First-principles data

* hexagonal PtSn(101̄0) on a hexagonal Mg(0001) substrate: r2SCAN+rVV10 work of separation 1.60 J/m², shortest distance across 2.74 Å, contact potential 0.663 eV
* cubic MgS(100) on a cubic MgSc₂S₄(110) substrate: r2SCAN+rVV10 work of separation 0.468 J/m², shortest distance across 2.55 Å, interface dipole -0.313 eV
* I41/amd Sn(100) on P63/mmc Ta2AlC(0001), fit 2: r2SCAN+rVV10 work of separation 3.29 J/m², shortest distance across 2.79 Å, contact potential -1.06 eV
* I4mm BaSrTi2O6(100) [perovskite (110)] on Fd-3m MgAl2O4(110): r2SCAN+rVV10 work of separation 2.75 J/m², shortest distance across 1.82 Å, interface dipole -0.448 eV
* Fm-3m Na2Te(111) on P63mc CdSe(0001)A: r2SCAN+rVV10 work of separation 0.54 J/m², shortest distance across 2.85 Å, interface dipole -1.82 eV
* SbPO₄ homobilayer: r2SCAN+rVV10 work of separation 0.471 J/m², shear stiffness 47.2 GPa/nm, gap between the layers' outermost nuclei 1.88 Å
* tetragonal InGaSb₂(100) [zincblende (110)] on a hexagonal WSe₂(0001) substrate: r2SCAN+rVV10 work of separation 0.24 J/m², shortest distance across 3.43 Å, interface dipole -0.01 eV
* cubic SrF₂(111) on a cubic BeS(111)B substrate: r2SCAN+rVV10 work of separation 0.818 J/m², shortest distance across 1.52 Å, interface dipole -1.54 eV
* cubic Fe(100) on a tetragonal ZnGa₂Se₄(100) substrate: r2SCAN+rVV10 (remark: this method failed a lab check: work of separation) work of separation 1.54 J/m²
* P-3m1 BaMg2As2(0001) on Immm RbO(011): r2SCAN+rVV10 work of separation 0.512 J/m², shortest distance across 2.13 Å, interface dipole 2.56 eV
* MnBr₂ homobilayer: r2SCAN+rVV10 work of separation 0.195 J/m², shear stiffness 9.7 GPa/nm, gap between the layers' outermost nuclei 3.236 Å
* P63/mmc NbSe2(0001) on C2/c Y2SiO5(10-1): r2SCAN+rVV10 (remark: this method failed a lab check: work of separation) work of separation 0.37 J/m²
* hexagonal Ti₃AlC₂(0001) on a rhombohedral MoS₂(0001) substrate: r2SCAN+rVV10 (remark: this method failed a lab check: work of separation) work of separation 3.00 J/m²
* tetragonal WSi₂(001) on a cubic NaBr(100) substrate: r2SCAN+rVV10 (remark: this method failed a lab check: work of separation) work of separation 0.32 J/m²
* orthorhombic CaAg(001) on a tetragonal CuInSe₂(110) substrate: r2SCAN+rVV10 (remark: this method failed a lab check: work of separation) work of separation 1.58 J/m²
* Al₃Sc(111)–BaF₂(111) interface: r2SCAN+rVV10 (remark: this method failed a lab check: a work of adhesion's change between two substrates) work of separation 0.57 J/m², work of adhesion (at most twice the metal's surface energy) 0.57 J/m², contact angle 128 degrees
* cubic RbMnF₃(110) on a cubic AlAs(110) substrate: r2SCAN+rVV10 work of separation 1.24 J/m², shortest distance across 1.82 Å, interface dipole -1.27 eV
* I4/mmm CaO2(001) on Fm-3m GeTe(100): r2SCAN+rVV10 work of separation 0.65 J/m², shortest distance across 1.72 Å, interface dipole 0.16 eV
* F-43m GaP(110) on F-43m LiZnP(110): r2SCAN+rVV10 work of separation 1.68 J/m², shortest distance across 2.41 Å, interface dipole 0.969 eV
* cubic RuAl(110) on a cubic AlAs(110) substrate: r2SCAN+rVV10 (remark: this method failed a lab check: work of separation) work of separation 2.32 J/m²
* Cmce Bi2TeO6(010) on I4/mmm Sr2ZnN2(001): r2SCAN+rVV10 work of separation 1.56 J/m², shortest distance across 2.54 Å, interface dipole 3.90 eV
* tetragonal MgF₂(100) on a monoclinic Zn₂V₂O₇(110) substrate, coincidence cell 2: r2SCAN+rVV10 work of separation 0.754 J/m², shortest distance across 1.92 Å, interface dipole 0.484 eV
* P31c Ge3N4(10-10) on I41/a CaZnF4(101): r2SCAN+rVV10 work of separation 1.67 J/m², shortest distance across 1.77 Å, interface dipole 0.126 eV
* cubic BaF₂(111) on a cubic ZnS(110) substrate: r2SCAN+rVV10 work of separation 0.509 J/m², shortest distance across 2.02 Å, interface dipole -1.41 eV
* cubic NaF(100) on a cubic PbS(100) substrate: r2SCAN+rVV10 work of separation 0.30 J/m², shortest distance across 3.02 Å, interface dipole -0.50 eV
* Re(0001)–Ca-terminated CaZrO₃(010) interface: r2SCAN+rVV10 (remark: this method failed a lab check: a work of adhesion's change between two substrates) work of separation 1.35 J/m², work of adhesion (at most twice the metal's surface energy) 1.35 J/m², contact angle 125 degrees
* cubic LiI(100) on an orthorhombic FeAs₂(101) substrate: r2SCAN+rVV10 work of separation 0.350 J/m², shortest distance across 2.72 Å, interface dipole -1.10 eV
* Ru(0001)–polar orthorhombic hafnia-type ZrO₂(110) interface: r2SCAN+rVV10 (remark: this method failed a lab check: a work of adhesion's change between two substrates) work of separation 1.94 J/m², work of adhesion (at most twice the metal's surface energy) 1.94 J/m², contact angle 114 degrees
* P3121 AlPO4(10-10) on Cmc21 Zn2PN3(100): r2SCAN+rVV10 work of separation 0.356 J/m², shortest distance across 2.02 Å, interface dipole -0.182 eV
* hexagonal Nb₂AlC(0001) on a hexagonal HfB₂(0001) substrate: r2SCAN+rVV10 work of separation 7.89 J/m², shortest distance across 2.47 Å, contact potential -1.46 eV
* cubic BN(110) on a hexagonal GaN(112̄0) substrate: r2SCAN+rVV10 work of separation 0.84 J/m², shortest distance across 1.56 Å, interface dipole 0.51 eV
* hexagonal Ti₃Al(101̄0) on a tetragonal Ca₄As₂O(001) substrate: r2SCAN+rVV10 (remark: this method failed a lab check: work of separation) work of separation 2.02 J/m²